| Compound | Space group | Functional | Shear modulus [GPa] | Young's modulus [GPa] | Poisson ratio | Density [g/cm³] | Hydrostatic bulk modulus [GPa] | Universal anisotropy index |
|---|---|---|---|---|---|---|---|---|
| Cu2La3Zn3 | No. 63 | DFT-r2SCAN | 16.2 | 44.1 | 0.36 | 6.90 | 51.4 | 0.63 |
| Al3Hf2Ir2NiSc | No. 38 | DFT-r2SCAN | 56.9 | 153 | 0.34 | 10.4 | 158 | 4.3 |